Simulation summary

Ni3Sn in R-3m; PET-OMat-S (machine-learned potential); cell volume (hexagonal axes): 169.1 Å³; number of formula units Z: 3; volume per atom: 14.09 Å³
AlLiS2 in No. 26; DFT (r2SCAN); cell volume (8 atoms): 157.9 Å³
AlGaSb2 in P3m1; DFT-PBE; cell volume (4 atoms): 120.3 Å³
ZnIn10Al8SiP20 in P1; r2SCAN+rVV10; cell volume (40 atoms): 902.0 Å³